First-principles data

Compound; Symmetry; Theory; Remark; Total spin moment [μB/formula unit]
monoclinic ZnGe2I6; Pm; r2SCAN+D4; -; 0.00
orthorhombic NaYCrO4; Pbcm; PBE+U; another spin order may be lower; 2.00
monoclinic PSe2; P21; r2SCAN+rVV10; -; 0.00
orthorhombic CuHgAlTe3; C2221; DFT-HSE06; -; 0.00
GdTaSbO; P4/nmm; DFT-r2SCAN; another spin order may be lower; 6.81
LuNiAs; P-62m; DFT-r2SCAN; -; 0.00
orthorhombic Zn3HfS5; Pmma; r2SCAN+rVV10; -; 0.00
KAc5Te6S6; Pmm2; r2SCAN+rVV10; -; 0.00
CsCl-type CoSi; Pm-3m; DFT-r2SCAN; -; 0.91
monoclinic SrCuMnF7; C2/c; DFT-r2SCAN; -; 3.0
orthorhombic Pb3TiO5; Pnma; DFT-r2SCAN; -; 0.00
rhombohedral Ti2AsTe2; R-3m; r2SCAN+rVV10; -; 0.00
tetragonal Ta4N5; I4/m; r2SCAN+rVV10; -; 0.00
orthorhombic Mg3AuCd2; Cmmm; DFT-r2SCAN; -; 0.00
Mn2Fe2Co; Fmmm; DFT-r2SCAN; "doubtful: it relaxed to a cell whose proportions differ from the given one's by over 8%; another spin order may be lower"; 14.30
monoclinic Rb3La2AuS4; P21/m; DFT-r2SCAN; -; 0.00
hexagonal LuAgPb; P-62m; DFT-r2SCAN; -; 0.00
tetragonal TlAg7Au8F32; I422; PBE0; -; 0.00
ScRhO3; Pnma; DFT-r2SCAN; -; 0.00
rhombohedral NaMnP; R-3m; DFT-r2SCAN; -; 0.00
antiperovskite Fe3SnN; -; DFT-PBE; -; 5.14
orthorhombic MnFeCo20Ni2; Amm2; BEEF-vdW; "doubtful: the result may owe much to the strain of another method's geometry; another spin order may be lower"; 37.01
trigonal RaCu2GeSe2S2; P3121; DFT-r2SCAN; -; 0.00
MnTi2S6; P-3m1; r2SCAN+rVV10; -; 3.00
Sr2MnZnO2Se2; P3m1; DFT-PBEsol; another spin order may be lower; 5.00
L12 LuAl3; -; DFT-r2SCAN; -; 0.00
monoclinic TiTaCr; C2; DFT-r2SCAN; -; 0.00
Zn2Ge3O8; Pmn21; DFT-r2SCAN; -; 0.00
orthorhombic MnCo2Sn3; Cmmm; DFT-PBEsol; other calculations of this phase find no net moment; 3.15
monoclinic NaFe5Ta4O18; Cm; DFT-r2SCAN; another spin order may be lower; 4.98
orthorhombic BiIr2O7; Pbcn; r2SCAN+rVV10; -; 0.00
trigonal Rh4NiCu5; P3m1; HISS; another spin order may be lower; 4.85